{"compound": "TlSeS2", "space_group": "P1, triclinic", "method": "r2SCAN+rVV10 shifted to the HSE06 gap", "principal refractive index at 589 nm (12° from a)": 3.10, "n (λ = 589 nm, E at 37° to c)": 3.40, "589 nm refractive index along an indicatrix axis inclined at 28° to b": 4.18}
{"compound": "AgPt2Zr", "space_group": "I4/mmm, tetragonal", "method": "r²SCAN", "free-carrier plasma frequency [eV]": 4.71, "r.m.s. Fermi speed [×10⁵ m/s]": 6.32, "ρλ [×10⁻¹⁶ Ω m²]": 14.9, "smallest intraband plasma frequency [eV]": 4.27, "largest principal plasma frequency [eV]": 5.47, "ρ_0λ along the best axis [×10⁻¹⁶ Ω m²]": 10.8}
{"compound": "C3H12Ga2N2Se7", "space_group": "P2_1, monoclinic", "method": "r2SCAN+rVV10", "effective mass of electrons [m0]": 1.70}
{"compound": "La2IrPdZn", "space_group": "P4/nmm", "method": "r²SCAN", "La 5d partial density of states at the Fermi level per eV per La atom": 0.58, "La 4f partial density of states at the Fermi level per eV per La atom": 0.054, "Ir 5d partial density of states at the Fermi level per eV per Ir atom": 0.12, "Pd 4d partial density of states at the Fermi level per eV per Pd atom": 0.12, "Zn 3d partial density of states at the Fermi level per eV per Zn atom": 0.005}